At the r²SCAN level, orthorhombic Na₂AlO(BO₃) (space group No. 33) shows a unit cell volume of 393.9 Å³ and a number of atoms in the cell of 32.